Simulation summary

| Compound | Space group | System | Functional | Seebeck coefficient with 10¹⁹ holes per cm³ at 600 K by AMSET [μV/K] | Peak power factor with holes at 600 K by AMSET [μW/(cm K²)] | Peak power factor with holes at 600 K by AMSET along the best axis [μW/(cm K²)] | Ratio of the best axis's peak power factor with holes at 600 K by AMSET to the worst axis's at that doping | Peak figure of merit with holes at 600 K for an assumed lattice |
|---|---|---|---|---|---|---|---|---|
| Sr3GeBr2 | C2/m | temperature: 600, bands: hse06, carriers: holes, doping: 19 | AMSET without the carriers' screening of phonons (r2SCAN's bands fitted to HSE06's, with spin-orbit coupling) | 456 | 2.5 | 3.9 | 91.1 | 0.15 |